crystal	space group	case	theory	thickness for an optical density of 3 at 193 nm [nm]	film's refractive index n at 193 nm	film's extinction coefficient k at 193 nm
Ta₃Ni₇	P1̄, No. 2	gap: HSE06	r2SCAN+rVV10, with independent particles	43	1.26	2.55